Computed values

formula & symmetry & method & result \\
\hline
Ca$_3$AlSi$_3$ & Imm2 & r2SCAN meta-GGA & cell volume 325.4 Å³; number of formula units Z 2 \\
ZnIn$_2$SnN$_4$ & Pm & LAK & cell volume 121.2 Å³; number of formula units Z 1; volume per atom 15.15 Å³ \\
TaNb$_2$N$_3$ & P3m1 & PET-MAD-S 1.6 (machine-learned potential) & unit cell volume (12 atoms) 156.0 Å³ \\
Ta$_2$TiCN$_2$ & Ama2 & HSE06 hybrid DFT & cell volume 268.0 Å³; number of formula units Z 4 \\
SrAl2S4 & Cccm & r2SCAN+D3(BJ)-ATM & conventional cell volume 651.2 Å³; number of atoms in the cell 28 \\
La2Pd6Al & P-3m1 & r2SCAN meta-GGA & cell volume (Z = 1) 170.9 Å³; volume per atom 18.99 Å³ \\
Eu2OI2 & P-3m1 & r2SCAN+rVV10 & unit cell volume (5 atoms) 143.9 Å³ \\
SnZrI$_4$Cl$_2$ & P$\bar{1}$ & r2SCAN meta-GGA & unit cell volume 302.2 Å³; number of formula units Z 1 \\
In$_6$AlGaPtO$_8$ & F$\bar{4}$3m & DFT (PBEsol) & cell volume (68 atoms) 995.5 Å³ \\
CaYO$_4$ & Cm & r2SCAN meta-GGA & volume of the conventional unit cell (Z = 2) 161.5 Å³ \\
sphalerite ZnSe & - & vdW-DF-cx & cell volume 186.6 Å³; number of atoms in the cell 8 \\
Li$_{20}$Al$_4$H$_7$F$_{25}$ & R3 & r2SCAN meta-GGA & volume of the conventional unit cell (hexagonal axes, 168 atoms) 1579 Å³; volume per atom 9.400 Å³ \\
InGaAs2 & P3m1 & HSE12s & volume of the unit cell 101.9 Å³; number of formula units Z 1 \\
Nb$_2$CCl$_2$ MXene & P$\bar{3}$m1 & r2SCAN+rVV10 & unit-cell volume (Z = 1) 85.10 Å³; volume per atom 17.02 Å³ \\
Cs$_2$Mg$_2$AlSbTe$_3$ & Cm & HSE06+D3 & unit cell volume 1241 Å³; number of atoms in the cell 36; volume per atom 34.46 Å³ \\
Ag$_{16}$Cd$_7$PdSi$_8$Se$_{24}$S$_8$ & Cm & HSEsol & unit cell volume 3057 Å³; number of atoms in the cell 128; volume per atom 23.88 Å³ \\
Rb$_2$NaCaF$_6$ & Fm$\bar{3}$m & PET-MAD-S 1.6 (machine-learned potential) & unit cell volume 692.1 Å³; number of formula units Z 4; volume per atom 17.30 Å³ \\
In$_2$B$_3$As$_2$Sb$_3$ & Imm2 & HSE06 hybrid DFT & volume of the conventional unit cell 435.5 Å³; number of formula units Z 2; volume per atom 21.78 Å³ \\
Mg$_2$PbCl$_6$ & P$\bar{3}$1m & DFT-LDA & cell volume V 212.1 Å³; number of atoms in the cell 9 \\
Ag$_5$Ge$_2$ & R$\bar{3}$m & PET-OMat-S (machine-learned potential) & volume of the conventional unit cell (hexagonal axes, Z = 3) 397.1 Å³; volume per atom 18.91 Å³ \\
Al$_3$AsSb$_2$ & P3m1 & r2SCAN meta-GGA & volume of the unit cell (12 atoms) 326.7 Å³; volume per atom 27.23 Å³ \\
Y$_5$Sb$_4$S & Immm & r2SCAN+rVV10 & cell volume 557.2 Å³; number of atoms in the cell 20 \\
K$_3$TeH & Pm$\bar{3}$m & r2SCAN meta-GGA & volume of the unit cell (5 atoms) 152.1 Å³ \\
cubic perovskite CsSnF$_3$ & - & PET-MAD-S 1.6+D3(BJ) (machine-learned potential) & unit cell volume 104.6 Å³; number of formula units Z 1 \\
PbGeSi$_6$ & Cm & HISS & unit cell volume 353.5 Å³; number of formula units Z 2 \\
TlCuCl2F & I4/mcm & r2SCAN meta-GGA & volume of the unit cell 422.4 Å³; number of atoms in the cell 20; volume per atom 21.12 Å³ \\
simple cubic Sb & - & DFT (PBEsol) & unit cell volume 28.48 Å³; number of atoms in the cell 1 \\
ZrMoSi4C6 & Pmm2 & DFT (PBEsol) & unit-cell volume 139.1 Å³; number of atoms in the cell 12 \\
Ag$_2$ZnPtS$_4$ & C2/m & r2SCAN+rVV10 & cell volume 587.8 Å³; number of formula units Z 4 \\
TiNb$_2$Pt & P4$_2$/mmc & r2SCAN meta-GGA & unit cell volume (8 atoms) 134.8 Å³; volume per atom 16.85 Å³ \\
TiNb$_3$B$_8$ & P6/mmm & r2SCAN meta-GGA & volume of the conventional unit cell 108.7 Å³; number of formula units Z 1 \\
Cd$_2$CoSn & P6$_3$/mmc & MACE-MPA-0 (machine-learned potential) & unit cell volume (8 atoms) 152.0 Å³ \\